Simulation summary

With r²SCAN + spin-orbit coupling, we obtain for LaPdSb (P6$_3$/mmc) (remark: The undoped crystal's own electrons and holes change the coefficient by 10 μV/K or more up to 10²⁰ per cm³ at 300 K, up to 10²⁰ at 600 K and up to 10²⁰ at 900 K, and the second set's often at heavier doping and lower temperature too. Those values, of which some even have their sign reversed, hang on the overlap, and on giving electrons and holes the same relaxation time) a Seebeck coefficient S (undoped, DOS scattering, 300 K) of 72 μV/K, a Seebeck coefficient S (undoped, DOS scattering, 600 K) of 46 μV/K and a Seebeck coefficient S (undoped, DOS scattering, 900 K) of 38 μV/K.

With r²SCAN, we obtain for Nb$_6$Al$_7$ (R$\bar{3}$m) a shear modulus of 97.6 GPa, an E of 243 GPa, a ν of 0.24, a calculated density of 5.86 g/cm³, an inverse volume compressibility of 157 GPa and a universal anisotropy factor A$_U$ of 0.03.

Calculations on Sc$_5$AsSe$_4$ (Immm) with r²SCAN with the coupling to phonons yield an electronic specific heat coefficient γ calculated with r2SCAN of 20.89 mJ/(mol K²).

Calculations on Ac$_5$Nb$_2$O$_{12}$ (C2/m) with r²SCAN shifted to the HSE06 gap yield a calculated excess of the optical onset over the energy gap of 0.11 eV, a photon energy at which the direct absorption coefficient reaches 10 μm⁻¹ of 2.77 eV, a direct-transition absorption coefficient α(589 nm) of 0.00 per μm and an ideal solar cell efficiency for a 0.5 μm thick absorber with direct absorption only of 8.1 %.

Calculations on Tl$_2$HgZn$_2$I$_6$ (P$\bar{1}$) with r²SCAN+rVV10 yield a distance to the convex hull of 39 meV per atom, an energy of cohesion of 2.19 eV atom⁻¹, a calculated density of 6.06 g/cm³ and an energy of formation including the spin-orbit interaction of -0.550 eV atom⁻¹.

With r²SCAN, we obtain for La3NpO4Cl4 (P4mm) a nearest-neighbour Np–O distance of 2.37 Å, a nearest-neighbour La–O distance of 2.38 Å, a nearest-neighbour Np–Cl distance of 3.09 Å and a nearest-neighbour La–Cl distance of 3.15 Å.

With r²SCAN, we obtain for Mn$_3$Al$_{10}$ (P6$_3$/mmc) a max. atomic moment of 2.34 μB, a saturation magnetic polarisation J$_s$ of 0.00 T, an abs(P(E$_F$)) of 0.00 % and a ferromagnetic stabilization energy relative to the lowest competing magnetic order of -33 meV per magnetic atom.

With r²SCAN+rVV10, we obtain for MgBiSb2 (P21/m) a net spin moment of 0.00 μ_B/atom.

Calculations on Ra$_4$AcMn$_3$O$_{12}$ (R$\bar{3}$m) with r²SCAN+U yield a calculated electronic band gap E$_g$ with SOC included of 0.00 eV.

With r²SCAN, we obtain for the dilute limit of Hf doping in Mn$_2$CoSn (Imm2) (remark: it replaces Co; with a chemical potential of -0.48 eV for the replaced atom) a dissolution energy from the elemental solute of -0.45 eV.

With HSE, we obtain for Ti$_2$CuSb$_3$ (P$\bar{4}$m2) a calculated energy gap of 0.00 eV.

Calculations on a F$_{\mathrm{S}}$ center in Ba$_3$ThSe$_5$S$_2$ (Imm2) with r²SCAN+rVV10 with HSE06 band edges yield a 300 K emission peak width (FWHM) for capture of a CBM electron by the 0 charge state of 0.46 eV.

With r²SCAN, we obtain for MoSi2-type Ti$_2$Pd (temperature: 300 K) a 50% quantile of the κ$_L$-weighted phonon frequency distribution of 60 cm-1 and a 90% quantile of the κ$_L$-weighted phonon frequency distribution of 222 cm-1.

With HSE06 + spin-orbit coupling, we obtain for Sr$_4$BiSbO (I4mm) an intrinsic a-axis thermopower at 600 K of -112 μV/K, an intrinsic a-axis thermopower at 900 K of -102 μV/K, an undoped c-axis Seebeck coefficient at 600 K of -447 μV/K and an undoped c-axis Seebeck coefficient at 900 K of -255 μV/K.

Calculations on magnesium tungstate (C2/c) with r²SCAN (remark: elastically unstable) yield a calculated density of 6.62 g/cm³. In the lab, MgWO4 (P2/c) shows a density of 6.89 g/cm³.

With r²SCAN, we obtain for CaRh$_3$Si$_2$ (Imma) a R at λ = 450 nm of 45 %, a R at λ = 550 nm of 51 %, a R at λ = 633 nm of 52 % and a R at λ = 650 nm of 54 %.